First-principles data

Calculations on C$_6$H$_{15}$N$_3$O$_9$ (P2$_1$) with r2SCAN+rVV10 yield a mean electron mass of 22.00 electron masses.
Calculations on the (11$\bar{2}$0) surface plane of Rb$_3$K$_9$SiTe$_3$F$_{10}$ (R32) with DD-RSH-CAM, as a correction to r2SCAN yield a surface ionisation energy by DD-RSH-CAM at the most stable face of 3.68 eV and a surface electron affinity by DD-RSH-CAM of -1.13 eV.
With DFT-r2SCAN, we obtain for Sc$_3$ZrIn$_4$ (Pmma) a states at the Fermi level of 0.52 per eV per atom.
Calculations on Rb2TiBr2Cl4 (I4/mmm) with vdW-DF yield a calculated band gap of 1.65 eV.
Calculations on CuGa$_2$AsSe$_2$ (I$\bar{4}$m2) with DFT-HSE06 yield a calculated band gap of 0.88 eV.
With DFT-r2SCAN, we obtain for RuN2 (Pnnm) (at 9 GPa) a lowest optical phonon at the zone centre (negative if imaginary) of 193.4 cm⁻¹.
With r2SCAN+rVV10, we obtain for Tl2LaCeS4 (thallium lanthanum cerium sulfide) (No. 10) an other spins edge below the valence band top of 1.05 eV and an other spins edge above the conduction band bottom of 0.35 eV.
With r2SCAN+U, we obtain for PbCo(SeO$_3$)$_2$ (Pna2$_1$) a log moment slope with log volume of 0.00 and a hydrostatic bulk modulus of 56.6 GPa.
Calculations on Rb$_2$BaOs$_2$O$_7$ (I4/mmm) with DFT-HSE06 yield a calculated band gap of 2.03 eV.
With r2SCAN+rVV10, we obtain for C$_{15}$H$_{12}$ClN$_3$O$_5$ (P2$_1$) a calculated least direct gap of 1.69 eV.
With DFT-PBEsol, we obtain for Fe$_3$Pt$_2$Ni (P4/mmm) a bulk modulus of 226 GPa.
With r2SCAN+rVV10 with HSE06 band edges, we obtain for a selenium-on-bismuth antisite defect in guanajuatite (Bi$_2$Se$_3$) (site 4c at 0.01 0.25 0.17) a zero phonon line (hole capture at charge 0) of 0.91 eV, a relaxation energy (hole capture at charge 0) of 0.56 eV, a mean phonon energy (hole capture at charge 0) of 9 meV, a lower bound on the Huang Rhys factor (hole capture at charge 0) of 62.5 and a classical barrier to nonradiative capture (hole capture at charge 0) of 0.05 eV.
Calculations on Cs2LiCo(CN)6 (Fm-3m) with DFT-r2SCAN yield a gap slope with pressure of 54.5 meV/GPa, a calculated gap slope with log volume of -1.55 eV, a calculated least direct gap slope with log volume of -1.75 eV and a hydrostatic bulk modulus of 28.4 GPa.
Calculations on YScRuO$_6$ (P$\bar{3}$1c) with DFT-r2SCAN yield a bulk over shear modulus of 2.29, a longitudinal sound speed of 7.05 km/s, a transverse sound speed of 3.70 km/s, a mean sound speed of 4.14 km/s, a Debye temperature of 530 K and a minimum lattice thermal conductivity of 1.5 W/(m K).
Calculations on ordered ZnSe$_{0.25}$S$_{0.75}$ (P$\bar{4}$3m) with PET-MAD-S 1.6 (machine-learned potential) yield an energy of mixing from ZnS and ZnSe in the F-43m structure of 8.506 meV/atom.
With DFT-HSE06, we obtain for CdZnSeTe (I2$_1$2$_1$2$_1$) (at 8 GPa) a volume of 25.5 Å³ per atom.
With DFT-r2SCAN, we obtain for Na2Sn2Ge2O7 (P-3) a bulk modulus of 52 GPa.
Calculations on substitutional samarium on the cadmium site in AgCd$_2$AlO$_4$ (I$\bar{4}$2m) (in equilibrium with the phases into which the crystal would decompose) with r2SCAN with HSE06 band edges yield a formation energy with Fermi level at valence band top (charge +1) of -0.27 eV and a formation energy with Fermi level at valence band top (charge 0) of 1.07 eV.
With r2SCAN+rVV10, we obtain for BaSr$_2$CaSb$_2$O (I4mm) a vibrational free energy (50 K) of 25 meV/atom, a vibrational free energy (100 K) of 19 meV/atom, a vibrational free energy (200 K) of -6 meV/atom, a vibrational free energy (298 K) of -42 meV/atom, a vibrational free energy (600 K) of -195 meV/atom and a vibrational free energy (1000 K) of -458 meV/atom.
With DFT-r2SCAN, we obtain for the (112) surface plane of K$_4$Ba(CN$_2$)$_2$S (I4/mmm) a surface ionization energy of 3.72 eV.
With HSE06+BSE, we obtain for Ca2BiPO6 (Cmc21) a binding energy of the lowest direct exciton of 1.041 eV, an energy of the lowest bright exciton of 3.927 eV and a refractive index at 589 nm with excitons of 2.004.
Calculations on substitutional aluminum on the gallium site in rhombohedral GaF$_3$ (in the growth that favours it most) with r2SCAN with HSE06 band edges yield a formation energy with Fermi level in mid gap of -0.07 eV.
With PET-OMat-S (machine-learned potential), we obtain for La4InGa3O12 (P-1) a shear modulus (Hill average) of 64.98 GPa, a Young's modulus (Hill average) of 170.2 GPa, a Poisson's ratio (Hill average) of 0.310, a longitudinal speed of sound in a polycrystal of 5.837 km/s, a transverse speed of sound in a polycrystal of 3.065 km/s and an elastic Debye temperature of 435.6 K.
Calculations on the complex formed by a zinc-site vacancy and a zinc-site vacancy in zinc-blende ZnTe with DFT-HSE06 (remark: v_Zn–v_Zn can rearrange into a lower defect) yield a net spin moment (charge -2) of 0 μB, a net spin moment (charge -3) of 1 μB and a net spin moment (charge -4) of 0 μB.